Calculated properties

CrNdO₄Sr (space group #107)
functional: r2SCAN+U
remark: 4f moments left out
net magnetic moment: 0.00 μB/formula unit

BaGeNi (space group #62)
functional: DFT-LDA
magnetic moment: 0.00 μB per formula unit

NaNiO2 (space group P3121)
functional: HSE06 hybrid DFT
total magnetic moment per formula unit: 0.00 μB

SnB2O5 (space group P21/c)
functional: r2SCAN meta-GGA
net magnetic moment: 0.00 μB per formula unit

EuAgSeF (space group P4/nmm)
functional: PBEsol+SOC
magnetic moment per formula unit: 6.90 μB

rutile O₂Ru
functional: r2SCAN+D4
remark: in its own antiferromagnetic order
magnetic moment per formula unit: 0.00 μB

AlFe₂Hf (space group #225)
functional: AM05
remark: other calculations of this phase find no net moment
net moment m per formula unit: 0.89 μ_B

AgAl₂Co (space group #123)
functional: DFT-LDA
magnetic moment: 0.37 μB per formula unit

SSeZn₂ (space group #115)
functional: HSE06 hybrid DFT
net moment per formula unit: 0.00 μB

FeLa₂Mn₃Si₄ (space group #115)
functional: r2SCAN meta-GGA
total spin moment: 2.7 μB/formula unit

CrI₆Na₂Sn (space group #146)
functional: PBEsol+SOC
remark: another spin order may be lower
total spin moment: 4.00 μB per formula unit

C₃Ta₄ (space group #12)
functional: r2SCAN meta-GGA
total spin moment: 0.00 μB/formula unit